Calculated properties

Q: What does r2SCAN-L give for Re3Fe3Ga2 in Pmmm (remark: another spin order may be lower)?
A: The magnetic moment is 7.05 μB per formula unit.

Q: What does r2SCAN give for magnesium titanium rhenium nitride (Mg4Ti15ReN20) in P2/m (remark: the magnetic order is undecided)?
A: The total magnetic moment per formula unit is 0.36 μB.

Task: estimate the r2SCAN result for Cd5F5K2Na3O5 in P4mm.
Answer: total magnetic moment per formula unit 0.00 μB

Q: What does HSE06 give for barium tungsten oxide (Ba2WO5) in Pnma?
A: The total spin moment is 0.00 μB/formula unit.

Q: What does PBEsol give for zirconium oxide (Zr3O4) in Amm2?
A: The total magnetic moment is 0.00 μB/formula unit.

Q: What does r2SCAN give for iron cobalt boride (FeCoB2) in Pmn21?
A: The net moment m per formula unit is 1.31 Bohr magnetons.

Q: What does r2SCAN give for C14 Laves phase ScTc2?
A: The net moment is 0.00 μB/formula unit.

Task: estimate the r2SCAN result for Fe2(SO4)3 in R-3.
Answer: net moment per formula unit 0.00 μB

Task: estimate the r2SCAN result for cobalt tin boride (Co21Sn2B6) in Fm-3m.
Answer: net moment m per formula unit 26.80 Bohr magnetons

Q: What does r2SCAN+rVV10 give for potassium nickel sulfide (KNi2S2) in I4/mmm (remark: the magnetic order is undecided)?
A: The magnetic moment is 2.7 μB per formula unit.

Q: What does TM give for Fe12Ge3Si in Pm-3m (remark: another spin order may be lower)?
A: The net moment is 20.94 μB/formula unit.

Q: What does r2SCAN give for manganese iron gallium nitride (Mn2Fe2GaN5) in C2 (remark: the magnetic order is undecided)?
A: The net moment is 0.00 μB/formula unit.

Task: estimate the r2SCAN result for uranium copper silicide (UCu2Si2) in P4/nmm (remark: another spin order may be lower).
Answer: total magnetic moment 2.62 μB/formula unit

Q: What does r2SCAN give for neodymium tungsten chromium boride (Nd3WCr2B12) in Cmmm (remark: 4f moments left out)?
A: The net moment per formula unit is 0.00 μB.

Task: estimate the r2SCAN+U result for MoO5SiSr in C2/c.
Answer: net magnetic moment 0.00 μB/formula unit

Q: What does r2SCAN+D3(BJ) give for niobium vanadium selenide (Nb3VSe8) in Imm2 (remark: another spin order may be lower)?
A: The net moment is 3.68 μB/formula unit.

Task: estimate the r2SCAN+rVV10 result for tin antimonide (Sn2Sb3) in R-3m.
Answer: magnetic moment 0.00 μB per formula unit

Q: What does r2SCAN+rVV10 give for As3NaO9Sr in P-1?
A: The total magnetic moment per formula unit is 0.00 μB.

Q: What does r2SCAN give for intermetallic SrPd2Al2 in I4/mmm?
A: The magnetic moment is 0.00 μB per formula unit.

Q: What does PBE give for Ti2Ta in I4/mmm?
A: The magnetic moment per formula unit is 0.00 μB.

Q: What does r2SCAN+U give for tetragonal O4SrW?
A: The magnetic moment is 0.00 μB per formula unit.

Task: estimate the PBEsol+SOC result for NpSSb in P4/nmm (remark: another spin order may be lower).
Answer: total magnetic moment 3.36 μB/formula unit

Task: estimate the r2SCAN result for Ba2CrO8Si2 in Pba2 (remark: another spin order may be lower).
Answer: net moment per formula unit 2.00 μB

Q: What does WC give for iron nickel oxide (Fe5NiO8) in F-43m (remark: another spin order may be lower)?
A: The magnetic moment is 10.55 μB/formula unit.

Q: What does r2SCAN+U give for FeLi2O10Si4 in P-1?
A: The total magnetic moment is 4.00 μB/formula unit.

Q: What does r2SCAN give for sodium manganese tantalum selenide (Na2Mn2TaSe6) in C2/m?
A: The total magnetic moment is 0.00 μB per formula unit.

Q: What does r2SCAN give for tetragonal Mn2Sb in P4/nmm?
A: The net moment per formula unit is 0.9 μB.

Task: estimate the r2SCAN+rVV10 result for intermetallic CrFe4Cu in F-43m (remark: another spin order may be lower).
Answer: total spin moment per formula unit 14.41 μB

Q: What does r2SCAN give for wurtzite-derived Mg2N3Sb?
A: The magnetic moment per formula unit is 0.00 μB.

Q: What does HSE06 give for manganese chromium sulfide (Mn2CrS3) in C2/c?
A: The net magnetic moment is 0.00 μB per formula unit.

Task: estimate the r2SCAN result for BaPuO3 in Pnma (remark: the magnetic order is undecided).
Answer: total magnetic moment per formula unit 4.0 μB

Task: estimate the r2SCAN result for LiTbSe2 in R-3m (remark: other calculations of this phase find no net moment).
Answer: net moment m per formula unit 6.0 Bohr magnetons